According to r2SCAN+rVV10 with HSE06 band edges, the Ag(110)/cubic ZrO2(110) contact (remark: this method failed a lab check: a barrier's change between two metals on one substrate) has a Schottky barrier to the conduction band of 1.70 eV and a Schottky barrier to the valence band of 3.30 eV.
According to r2SCAN with HSE06 band edges, Ti3Sb on 4H-SiC(000-1) (remark: this method failed its lab check) has a Schottky barrier to the conduction band of 0.91 eV and a Schottky barrier to the valence band of 2.23 eV.
According to r2SCAN with HSE06 band edges, SrGe on GaAs(110) (remark: this method failed its lab check) has a Schottky barrier to the conduction band of 0.49 eV and a Schottky barrier to the valence band of 0.74 eV.
At the r2SCAN with HSE06 band edges level, a film of Zr3Ga2 on Ge(111) (remark: this method failed its lab check) shows a Schottky barrier to the conduction band of 0.56 eV and a Schottky barrier to the valence band of 0.10 eV.